DFT results

Calculations on Ba₅Si₃ [I4/mcm] with DFT (PBE) yield a volumetric mass density of 4.28 g/cm^3, a decomposition energy (negative if stable) of 13 meV atom⁻¹, a crystal binding energy relative to isolated atoms of 3.24 eV atom⁻¹ and a density of states at the Fermi level of 0.47 per eV per atom.
As measured, MgIn2Te4 (β-Cu2HgI4 type, I-42m) has a density of 5.39 g/cm³. With DFT (r2SCAN), we obtain for magnesium indium telluride [I4̄] a volumetric mass density of 5.01 g/cm^3, a decomposition energy (negative if stable) of -11 meV atom⁻¹ and a crystal binding energy relative to isolated atoms of 2.87 eV atom⁻¹.